Calculated properties

trigonal Lu2Y2La2O9 (space group P3m1)
functional: MACE-MPA-0 (machine-learned potential)
cell volume V (Z = 1): 215.4 Å³

monoclinic ordered TaTe1.25Se0.75 (space group Cm)
functional: r2SCAN+D3(BJ)
cell volume V: 610.1 Å³
number of atoms in the cell: 24

monoclinic GaBi3Se6 (space group P2_1/m)
functional: r2SCAN+rVV10
cell volume V (Z = 2): 565.4 Å³

cubic CoRu (space group Pm-3m)
functional: PET-OMat-S (machine-learned potential)
cell volume V: 24.97 Å³
number of atoms in the cell: 2

trigonal In3B5N8 (space group P3m1)
functional: PBE+D3(BJ)
cell volume V: 182.6 Å³
number of atoms in the cell: 16

monoclinic GaMoO3 (space group P2_1/m)
functional: GGA-PBEsol
remark: not the ground state
cell volume V: 127.0 Å³
number of formula units Z: 2
volume per atom: 12.70 Å³

In3P2As (space group Cm)
functional: PBE+D3
cell volume V: 650.8 Å³
number of formula units Z: 4
volume per atom: 27.12 Å³

orthorhombic CuTlSbS3 (space group Cmcm)
functional: r²SCAN
cell volume V: 539.5 Å³
number of formula units Z: 4

monoclinic thallium monosulfide (space group C2/c)
functional: r2SCAN+rVV10
cell volume V (64 atoms): 1742 Å³
volume per atom: 27.22 Å³

tetragonal Zn2TiHf (space group P4/mmm)
functional: r²SCAN
cell volume V: 66.10 Å³
number of formula units Z: 1

Sc2Co (space group I4/mcm)
functional: RPBE
cell volume V (12 atoms): 231.0 Å³

orthorhombic Zn3CdS2Se2 (space group Amm2)
functional: GGA-PBEsol
cell volume V: 353.1 Å³
number of formula units Z: 2

KCuS2 (space group Cmcm)
functional: PET-MAD-S 1.6 (machine-learned potential)
cell volume V (Z = 4): 467.8 Å³
volume per atom: 29.24 Å³

rhombohedral CdPtNi4Mn4 (space group R-3m)
functional: r²SCAN
cell volume V (hexagonal axes, 30 atoms): 403.5 Å³

Y2PtSe4 (space group P21/c)
functional: r2SCAN+rVV10
cell volume V (14 atoms): 336.6 Å³
volume per atom: 24.04 Å³

YAl2N3 (space group P-3m1)
functional: PET-MAD-S 1.6+D3(BJ) (machine-learned potential)
cell volume V (12 atoms): 149.3 Å³
volume per atom: 12.45 Å³